Sc₂TaRu₃ in Cmmm, #65 by DFT (r2SCAN) → permittivity at 633 nm (ε1) 8.3, permittivity at 633 nm (ε2) 25
diplatinum silicide in I4/mmm, #139, +5.4% shear deformation between [110] and [001] by DFT (LDA) (remark: without LO-TO splitting) → highest zone-center phonon 377 cm⁻¹